Calculated properties

monoclinic Cd2Hg2SSeTe2 (Pm) / HSE / cell volume V: 250.4 Å³ / number of formula units Z: 1 / volume per atom: 31.30 Å³
ReAlGe (I4mm) / r²SCANh / cell volume V: 84.60 Å³ / number of formula units Z: 2 / volume per atom: 14.10 Å³
monoclinic MgSe4Sn2 (C2) / r²SCAN+rVV10 / cell volume V (14 atoms): 411.5 Å³ / volume per atom: 29.39 Å³
BaH2 (Pnma) / PET-OMat-S (machine-learned potential) / cell volume V (12 atoms): 225.3 Å³
Hf4RuRh3 (Amm2) / r²SCAN / cell volume V: 278.8 Å³ / number of atoms in the cell: 16 / volume per atom: 17.43 Å³
Fe3Pd4 (C2/m) / r²SCAN / cell volume V (Z = 2): 195.2 Å³
rhombohedral Pd2Te3 (R-3m) / LDA / cell volume V (hexagonal axes, Z = 6): 688.2 Å³
monoclinic Br3CaIK2 (Cm) / r²SCAN / cell volume V (14 atoms): 492.3 Å³ / volume per atom: 35.16 Å³
rhombohedral AlIn2LaPd4 (R-3m) / r²SCAN / cell volume V (hexagonal axes): 464.9 Å³ / number of formula units Z: 3
rhombohedral GeNi3Zn3 (R-3m) / r²SCAN / cell volume V (hexagonal axes, Z = 3): 272.1 Å³
hexagonal BiK3 (P63/mmc) / r²SCAN / cell volume V: 361.7 Å³ / number of formula units Z: 2 / volume per atom: 45.22 Å³
hexagonal NbTe2 (P63/mmc) / r²SCAN / cell volume V (6 atoms): 175.6 Å³
orthorhombic Cl4MnNa (Fdd2) / r²SCAN+U / cell volume V (48 atoms): 1166 Å³
orthorhombic Be2MgTe3 (Cmc21) / r²SCAN+rVV10 / cell volume V: 616.1 Å³ / number of atoms in the cell: 24
monoclinic H2KNaS2 (Pm) / GGA-PBE / cell volume V: 130.3 Å³ / number of atoms in the cell: 6
HfTiO4 (Pca21) / r²SCAN / cell volume V: 517.4 Å³ / number of atoms in the cell: 48 / volume per atom: 10.78 Å³
BaFeSO6 (P312) / SevenNet-l3i5 (machine-learned potential) / cell volume V: 123.1 Å³ / number of formula units Z: 1
monoclinic GeMnO5Sn (C2/c) / r²SCAN+U / cell volume V: 393.0 Å³ / number of atoms in the cell: 32
orthorhombic BaBr4H2 (Fdd2) / r²SCAN+rVV10 / cell volume V (56 atoms): 1509 Å³ / volume per atom: 26.95 Å³
δ-H2Ti (Fm-3m) / r²SCAN+D3 / cell volume V (12 atoms): 83.76 Å³ / volume per atom: 6.980 Å³
tetragonal Cu4Se4Ti (I-42m) / GGA-PBEsol / cell volume V (Z = 2): 343.8 Å³ / volume per atom: 19.10 Å³
orthorhombic Bi2Hf4InZr2 (Amm2) / SCAN+rVV10 / cell volume V (18 atoms): 404.7 Å³
cubic Ag3Zn (Pm-3m) / CHGNet 0.3.0 (machine-learned potential) / cell volume V (Z = 1): 68.82 Å³
monoclinic HfPd2Si4Ta (Pm) / r²SCAN / cell volume V (8 atoms): 126.9 Å³ / volume per atom: 15.87 Å³
trigonal BeCdHgTe3 (P3m1) / LDA / cell volume V (Z = 1): 174.2 Å³ / volume per atom: 29.04 Å³
rhombohedral O6Pb2SnTi (R3m) / GGA-PBEsol / cell volume V (hexagonal axes, 30 atoms): 389.3 Å³
alpha-quartz O2Si (P3221) / GGA-PBEsol / cell volume V: 116.1 Å³ / number of formula units Z: 3 / volume per atom: 12.90 Å³
orthorhombic PbPd3S4 (Pmmm) / GGA-PBE / cell volume V: 178.6 Å³ / number of atoms in the cell: 8 / volume per atom: 22.32 Å³
tetragonal CdTe2Zn (P-4m2) / PET-OMat-S (machine-learned potential) / cell volume V: 131.3 Å³ / number of atoms in the cell: 4
Ta3B2As (P63/mmc) / r²SCAN / cell volume V: 165.6 Å³ / number of atoms in the cell: 12 / volume per atom: 13.80 Å³
monoclinic HgMnSe2 (Cm) / SevenNet-0+D3(BJ) (machine-learned potential) / cell volume V: 217.1 Å³ / number of formula units Z: 2 / volume per atom: 27.13 Å³
hexagonal Ga3Nb2Zr3 (P63/mcm) / r²SCAN / cell volume V (16 atoms): 302.1 Å³